Calculations on ZnSnSbP [Cc] with r²SCAN yield a hole Fröhlich mass of 0.27 m_e and a Fröhlich-model mass m* of conduction electrons of 0.055 m_e.
Calculations on AgMnPdO<sub>4</sub> [Imma] with r2SCAN+U yield an electron DOS effective mass of 0.67 m_e, an electron effective density of states (Nc) at 300 K of 1.4e+19 cm⁻³, an energy offset of the next same-spin conduction band of 0.63 eV, an effective hole mass of 1.9 m_e, a valence band DOS mass of 2.8 m_e and a N<sub>v</sub> at 300 K of 1.2e+20 cm⁻³.
Calculations on LiH<sub>2</sub>Cl [Amm2] with r2SCAN+rVV10 yield a cell volume per atom of 17 A^3/atom.
Calculations on a monoclinic Ga<sub>2</sub>O<sub>3</sub>(100)/tetragonal MnO<sub>2</sub>(110) junction with r2SCAN+rVV10 yield a work per unit area to separate the interface into two free surfaces of 0.64 J/m2, a closest atomic contact across the interface of 2.04 Å and a dipole-induced potential shift at the interface of -0.06 eV.
With r²SCAN, we obtain for B on Ga's site next to N on As's site in zinc-blende GaAs [F-43m] (remark: B_Ga–N_As(-2) has rearranged away from the named sites) a trap level E<sub>t</sub> − E<sub>v</sub> (0/-2) of 0.52 eV.
With r²SCAN, we obtain for modified spinel Mg<sub>2</sub>SiO<sub>4</sub> (at 600 K) a lattice thermal conductivity along the a axis of 11 W/(m K), a lattice thermal conductivity κ<sub>l</sub> in the b direction of 9.2 W/(m K) and a lattice thermal conductivity κ<sub>l</sub> in the c direction of 8.3 W/(m K).
With r2SCAN+rVV10 with HSE06 band edges, we obtain for a cubic SrO(100)/spinel MgIn<sub>2</sub>S<sub>4</sub>(100) stack a valence-band offset (SrO minus MgIn<sub>2</sub>S<sub>4</sub>) of -0.268 eV and a conduction-band offset (SrO minus MgIn<sub>2</sub>S<sub>4</sub>) of 1.78 eV.
With TASK, we obtain for BaPdO3 [P63mc] (remark: doubtful) a directionally averaged hole effective mass (harmonic mean) of 3.397 m_e.
Calculations on a Si substitutional on Pd (SiPd) in TaPd<sub>2</sub> [Immm] (1 in 18) with r2SCAN+D3(BJ)-ATM yield a mean density of states in a window of roughly ±0.4 eV centred on E<sub>F</sub> of 0.507 states/eV per atom.
With r²SCAN, we obtain for Cs<sub>2</sub>EuF<sub>5</sub> [C2/m] an electron DOS effective mass of 15 m_e, an electron effective density of states (Nc) at 300 K of 1.4e+21 cm⁻³, an energy offset of the next same-spin conduction band of 0.00 eV, an opposite-spin CB edge relative to the overall CB minimum of 3.72 eV, a valence band DOS mass of 21 m_e and a N<sub>v</sub> at 300 K of 2.4e+21 cm⁻³.
Calculations on full-Heusler Fe<sub>2</sub>NbAl with r²SCAN yield a Fröhlich α (electrons) of 0.130, a polaron binding energy for electrons of 5.6 meV, an effective mass of the electron polaron of 0.26 m_e and a mean LO phonon frequency ω<sub>LO</sub> of 43 meV.
Calculations on electron carriers in defect chalcopyrite HgIn<sub>2</sub>Se<sub>4</sub> with HSE06 with spin–orbit coupling yield a maximum power factor divided by relaxation time at 300 K of 1.4 ×10¹⁰ W/(m K² s), a maximum power factor divided by relaxation time at 600 K of 3.9 ×10¹⁰ W/(m K² s) and a maximum power factor divided by relaxation time at 900 K of 7.1 ×10¹⁰ W/(m K² s).
Calculations on Li<sub>6</sub>AcSb<sub>3</sub> [Immm] with r2SCAN+rVV10 yield a cell volume per atom of 25 A^3/atom.
With r2SCAN+rVV10, we obtain for MgScInBr<sub>6</sub> [P312] an energy above the convex hull of 32 meV atom⁻¹, an energy of cohesion of 3.52 eV atom⁻¹ and a mass density of 3.86 g/cm³.
With HSE06, we obtain for the (100) surface of cubic CaTiO3 [Pm-3m] (ending in CaO over TiO2, from the bulk band edges) a valence band maximum below the vacuum level of 5.3 eV.
Calculations on the (100) surface of NiHfF6 [Fm-3m] (ending in half a plane of F over NiHfF4) with r2SCAN+U yield an unoccupied surface-state position below the conduction band edge of 0.98 eV and a half the trace of the surface stress tensor (tensile positive) of 0.8 N/m.
With r2SCAN+rVV10, we obtain for C<sub>8</sub>H<sub>17</sub>B<sub>10</sub>NO [P2<sub>1</sub>] an elastic constant C<sub>46</sub> of -0.8 GPa.
With r2SCAN+U+rVV10 shifted to the HSE06 gap, we obtain for NiOF<sub>3</sub> [P-1] a calculated absorption onset energy minus bandgap of 0.03 eV, an E<sub>onset</sub> (direct absorption, α = 10/μm) of 2.36 eV, an α at 589 nm (direct transitions only) of 0.00 per μm and an ideal solar cell efficiency for a 0.5 μm thick absorber with direct absorption only of 15.6 %.
Calculations on NiPtGeO<sub>6</sub> [P-31c] with HSE06 yield a calculated band gap in one spin channel of 4.49 eV.
Calculations on Ag7NbS6 [P1] with r²SCAN yield an electron band mass of 0.29 m_e.
Calculations on a film of largely disordered NbNi on a-ZrO<sub>2</sub> with r2SCAN with HSE06 band edges (remark: a learned potential made the glass; doubtful) yield a p-type barrier height of 3.98 eV.
Calculations on AlSnS2 [R-3m] with r²SCAN yield a formation energy of -0.8 eV atom⁻¹.
With r2SCAN+U+rVV10, we obtain for C<sub>2</sub>H<sub>7</sub>CoO<sub>8</sub>P [P2<sub>1</sub>/c] an energy above the convex hull of 90 meV atom⁻¹ and a mass density of 2.63 g/cm³.
Calculations on Y4Mg2C [Cmmm] with r²SCAN yield an ε′(633 nm) of 0.29 and an imaginary relative permittivity (2nk) at 633 nm of 15.
With HSE06, we obtain for ScSnTe [P4/nmm] (+0.5% biaxial strain in the (001) plane) a lowest q = 0 optical phonon frequency ν<sub>opt</sub> (minus sign if imaginary) of -25.94 cm⁻¹.
Calculations on CaHfPt<sub>2</sub>Sn [I-4m2] with rev-vdW-DF2 yield a bulk modulus K of 109 GPa.
Calculations on HgCdS2 [Pmn21] with r2SCAN+rVV10 and r2SCAN yield a Fröhlich α (electrons) of 0.440, a polaron binding energy for electrons of 12 meV, an effective mass of the electron polaron of 0.089 m_e, a Fröhlich polaron coupling constant for holes of 1.15, a binding energy of the hole polaron of 32 meV and a mean LO phonon frequency ω<sub>LO</sub> of 27 meV.
Calculations on a tetragonal CuAlS<sub>2</sub>(103)/tetragonal CuGaS<sub>2</sub>(103) stack, lattice match 4 with r2SCAN+rVV10 (remark: not checked against measurements) yield a valence-band offset (CuAlS<sub>2</sub> minus CuGaS<sub>2</sub>) of -0.19 eV and a conduction-band offset (CuAlS<sub>2</sub> minus CuGaS<sub>2</sub>) of 0.77 eV.
With PBEsol+DMFT at 600 K with a fixed double counting, we obtain for V<sub>4</sub>BS<sub>8</sub> [F-43m] (double counting: fixed, bands: pbesol, kelvin: 600) a relative DMFT spectral weight of the magnetic ions at the poorer gap edge (taken as 0 for no gap or a gap set by a wide band) of 0.00 %.
With HSE06, we obtain for Cl on O's site in RbTiO(PO4) [Pna21] (site 4a at 0.22 0.55 0.68) a trap level E<sub>t</sub> − E<sub>v</sub> (+1/0) of 3.56 eV and a trap depth E<sub>c</sub> − E<sub>t</sub> (+1/0) of 1.22 eV.
With r2SCAN+rVV10, we obtain for K4HgSb2 [R-3m] (at 300 K) a third-order anharmonic force in classically sampled thermal configurations as a percent of the harmonic force of 29, a percent of heat-carrying phonon scattering due to four-phonon processes of 15 and a 100 × κ<sub>C</sub>/(κ<sub>P</sub> + κ<sub>C</sub>) of 9.
With r2SCAN and HSE06, we obtain for Y<sub>3</sub>AlVS<sub>7</sub> [P6<sub>3</sub>] a high-frequency dielectric constant of 6.23, a phonon contribution to the static permittivity of 8.12, a RI of 2.50, a birefringence Δn of 0.033, a sub-gap reflectivity R of 0.183 and a high-frequency polarizability α<sub>∞</sub> of 37.5 Å³ per formula unit.